Q: What does GGA-PBEsol give for FeSi in P21/c?
A: The magnetic moment is 0.4 μB/atom.
Experimentally, FeSi (phase not stated) has a saturation moment per atom of 0.1 μB (5 K, disordered alloy, per Fe atom, magnetisation measurements).

Q: What does r²SCAN+rVV10 give for CuAgNa<sub>2</sub>Cl<sub>4</sub> in #31?
A: The energy above hull is 70 meV/atom, the cohesive energy is 3.18 eV/atom and the density is 3.49 g/cm³.

Task: estimate the PET-OMat-S (machine-learned potential) result for SnGe in P3m1 (at 3 GPa) (remark: without LO-TO splitting).
Answer: highest zone-center phonon 240 cm-1

Task: estimate the r²SCAN+rVV10 result for In<sub>2</sub>LiNaI<sub>4</sub> in #10.
Answer: mean Bader charge (Na) 0.86 e, mean Bader charge (Li) 0.92 e, mean Bader charge (In) 0.63 e and mean Bader charge (I) -0.76 e